We ran HSE06 + spin-orbit coupling on conduction electrons in Y2Cu2O2SeS [P4mm, No. 99] and found that its thermoelectric power at 900 K and a carrier density of 1e+18 cm⁻³ is -520 μV/K, its thermoelectric power at 900 K and a carrier density of 1e+19 cm⁻³ is -325 μV/K, its thermoelectric power at 900 K and a carrier density of 1e+20 cm⁻³ is -156 μV/K and its thermoelectric power at 900 K and a carrier density of 1e+21 cm⁻³ is -95 μV/K.
When MgCuAl [I4mm, No. 107] (using the MgZnAl cell parameters) is calculated with r2SCAN, the average DOS within approximately ±0.2 eV of the Fermi level is 0.319 states/eV per atom, the isotropically averaged Drude plasma energy is 7.823 eV, the in-plane Drude plasma frequency is 7.754 eV, the Drude plasma energy ħω_p along the c axis is 7.961 eV, the bulk resistivity × MFP, directional mean is 9.388 10⁻¹⁶ Ω m² and the basal-plane ρλ is 9.568 10⁻¹⁶ Ω m².
We ran r2SCAN on Sc4Ir3Pd [P4/mmm, No. 123] and found that its spectral position of the reflectivity minimum is 410 nm and its minimum reflectance of the dip is 29 %.
We ran r²SCAN with HSE06 band edges on substitutional N on the O site in double perovskite Sr2DyNbO6 (4e site (0.35, 0.23, 0.05)) and found that its zero-phonon line (ZPL) for electron capture at q = 0 is 2.88 eV, its relaxation energy for electron capture in charge state 0 is 1.34 eV, its average phonon energy for electron capture in charge state 0 is 51 meV, its lower bound on the HR factor for electron capture at charge 0 is 26.5, its classical electron capture barrier ΔEb (initial charge 0) is 0.44 eV and its peak emission energy Eem for electron capture at charge 0 (if radiative) is 1.53 eV.
When Sr2NiIr2 [Immm, No. 71] is calculated with r2SCAN, the real relative permittivity (n² − k²) at 633 nm is -0.77 and the imaginary part of the dielectric function at 633 nm is 12.
When Fm-3m ZrO2(111) on R-3m Bi2Se3(0001) is calculated with r²SCAN+rVV10, the interface separation energy is 0.290 J m-2, the smallest cross-interface atomic separation is 3.10 Å and the interface dipole (ID) is 0.0722 eV.
We ran GAM on CsNaS [P4_2/mmc, No. 131] and found that its lowest q = 0 optical phonon frequency ν_opt (minus sign if imaginary) is -107.0 cm^-1.
When Pd2Cd5Au [Cmmm, No. 65] is calculated with HSE06, the formation energy per atom is -0.35 eV atom⁻¹.
When Bi5SbWO12 [P1] (+4.5% biaxial strain in the (010) plane, other dimensions held) is calculated with r2SCAN, the lowest q = 0 optical phonon frequency ν_opt (minus sign if imaginary) is 47.96 cm^-1, the relative permittivity εr (electronic contribution, averaged over directions) is 5.221 and the static refractive index n(0) averaged over directions is 2.285.
We ran r2SCAN on YZrCu2 [P4/mmm, No. 123] and found that its absorption cross section per particle volume (C_abs/V) for a small sphere immersed in water, 400 to 700 nm is 22 μm²/μm³ and its absorption cross section per particle volume (C_abs/V) for a small sphere immersed in water, 700 to 1350 nm is 7.3 μm²/μm³.
When La4NiPt2 [C2/m, No. 12] is calculated with r2SCAN, the elastic modulus c44 is 13.2 GPa, the elastic modulus c55 is 13.2 GPa, the elastic modulus c66 is 16.0 GPa, the elastic modulus c15 is 3.5 GPa, the elastic modulus c25 is -3.7 GPa and the elastic modulus c35 is 2.1 GPa.
We ran r²SCAN+rVV10 on Rb3DySc2Se6 [C2/m, No. 12] and found that its Vzz at the Sc nucleus is 0.25 ×10²¹ V/m², its asymmetry parameter η of the Sc EFG tensor is 0.23, its abs(CQ) for Sc is 1.32 MHz and its highest nuclear quadrupole resonance frequency of scandium is 0.280 MHz.